Calculated properties

Within r2SCAN, Rb<sub>2</sub>BaTi<sub>2</sub>O<sub>6</sub> [I4/mmm, #139] is found to have a total magnetic moment of 0.00 μB/formula unit.

Within r2SCAN, Mg<sub>2</sub>Ti<sub>7</sub>O<sub>15</sub> [P2<sub>1</sub>/m, #11] is found to have a total magnetic moment of 2.00 μB/formula unit.

CaNi5P3 [Cmcm] was studied in r2SCAN, where its total magnetic moment equals 0.00 μB/formula unit.

Within r2SCAN, Ca3TiO5 [P-1] is found to have a total magnetic moment of 0.00 μB/formula unit.